DFT results

r²SCAN gives La₂Ag₃Al₅ in P-4m2 a free-carrier plasma energy without interband screening of 3.71 eV, a smallest eigenvalue of the unscreened plasma frequency tensor of 2.98 eV, a first (lowest) plasmon energy of 12.15 eV, a −ε′/ε″ (633 nm) of 0.24, an absorptance averaged over the solar spectrum in the opaque limit of 36 % and a visible light transmission (VLT) through a 10 nm film of 19 %.
r²SCAN+rVV10 with HSE06 band edges predicts that C2/m As2Te3(001) on P63/mmc InSe(0001) has a valence band discontinuity ΔE_v (positive if higher in the film) of 0.82 eV and a conduction band discontinuity ΔE_c (positive if higher in the film) of 0.36 eV.
r²SCAN+rVV10 predicts that Sr₆PN₂I₃ in C2/m has an EFG V_zz (P) of 1.45 ×10²¹ V/m², an EFG asymmetry (P) of 0.06, an EFG V_zz (N) of 0.99 ×10²¹ V/m², an EFG asymmetry (N) of 0.07, an abs(C_Q) for N of 0.490 MHz and a highest ν_NQR(N) of 0.377 MHz.
r²SCAN+rVV10 predicts that BaPdSnSb in Cmcm has a 11 component of the elastic stiffness tensor in Voigt notation of 84.3 GPa, a 12 component of the elastic stiffness tensor in Voigt notation of 42.0 GPa, a 13 component of the elastic stiffness tensor in Voigt notation of 34.9 GPa, a 22 component of the elastic stiffness tensor in Voigt notation of 103 GPa, a 23 component of the elastic stiffness tensor in Voigt notation of 54.0 GPa and a 33 component of the elastic stiffness tensor in Voigt notation of 109 GPa.
r²SCAN+rVV10 gives NaPbLaTe₃ in Imm2 a modulus of rigidity of 20 GPa and an E of 50 GPa.
r²SCAN gives Pb2OsO5(OH) in Cm an unsigned on-site spin magnetic moment (Os, w/ SOC) of 0.26 μ_B.
r²SCAN gives the (100) facet of Ba₃NF₃ in P2₁/m (F termination above Ba) a theoretical surface electronic gap of 1.38 eV.
the Bethe-Salpeter equation for an X-ray absorption spectrum (on r²SCAN's bands) gives RbSeO₂F in Pnma a BSE absorption cross-section at the first F K-edge peak of 1.81 Mb.
r²SCAN gives Cu₂Al₆O₅(BO₃)₄ in Cm (at T = 300 K) a wavenumber below which vibrational modes carry 50% of the heat current of 64 cm^-1 and a wavenumber below which vibrational modes carry 90% of the heat current of 389 cm^-1.
r²SCAN gives YRh₂Ga in Fm-3m an orbital-resolved DOS at E_F for Y 4d (eV⁻¹ per Y atom) of 0.19, an orbital-resolved DOS at E_F for Rh 4d (eV⁻¹ per Rh atom) of 0.099, an orbital-resolved DOS at E_F for Ga 4s (eV⁻¹ per Ga atom) of 0.003 and an orbital-resolved DOS at E_F for Ga 4p (eV⁻¹ per Ga atom) of 0.19.
r²SCAN predicts that L11 NiCu in R-3m has a volume of 11 A^3/atom.
optB86b-vdW predicts that 3R-tantalum carbosulfide in R-3m has a formation energy of -1.0 eV/atom.